DFT results

DFT-r2SCAN predicts that NaBeF3 [P21] has a conventional cell volume of 118.3 Å³ and a number of atoms in the cell of 10. DFT-PBEsol predicts that copper zinc germanium sulfide (Cu₂ZnGeS₄) [Aem2] has a cell volume (Z = 4) of 583.2 Å³. r²SCAN+SOC gives La2Au [Immm] a unit-cell volume (6 atoms) of 194.4 Å³. DFT-PBEsol predicts that TiW2Ga3 [Cmmm] has a conventional cell volume (12 atoms) of 180.6 Å³ and a volume per atom of 15.05 Å³. r²SCAN+rVV10 gives tetragonal Na$_2$ZnGeO$_4$ [I$\bar{4}$] a volume of the unit cell (Z = 2) of 204.0 Å³ and a volume per atom of 12.75 Å³. r²SCAN+rVV10 predicts that monoclinic BaAgBiSe$_3$ [P2$_1$/m] has a cell volume V of 343.1 Å³ and a number of atoms in the cell of 12. r²SCANh predicts that monoclinic Y$_7$V$_8$MoO$_{32}$ [C2] has a volume of the conventional unit cell (96 atoms) of 1100 Å³. revPBE gives stannite-type Cu$_2$ZnSnSe$_4$ a cell volume V of 393.6 Å³ and a number of formula units Z of 2. DFT-r2SCAN predicts that orthorhombic NaSn [Cmcm] has a cell volume (Z = 4) of 221.8 Å³ and a volume per atom of 27.73 Å³. DFT-r2SCAN predicts that monoclinic TaTiNb$_{16}$ [C2/m] has a volume of the conventional unit cell of 646.1 Å³, a number of formula units Z of 2 and a volume per atom of 17.95 Å³. r²SCAN+rVV10 predicts that triclinic C$_{26}$H$_{36}$CoN$_2$O$_{14}$ [P$\bar{1}$] has a unit cell volume (79 atoms) of 677.0 Å³ and a volume per atom of 8.570 Å³. DFT-PBEsol predicts that tetragonal Cs$_2$TlCl$_5$ [I4mm] has a volume of the conventional unit cell of 572.0 Å³, a number of formula units Z of 2 and a volume per atom of 35.75 Å³.